Calculated properties

compound, symmetry, case, theory, donor level (0/+) above Ev [eV], donor level (0/+) below Ec [eV], acceptor level (−/0) above Ev [eV], acceptor level (−/0) below Ec [eV]
perovskite KMgF3, Pm-3m, interstitial F, DD-RSH-CAM, 2.31, 11.72, 6.15, 7.88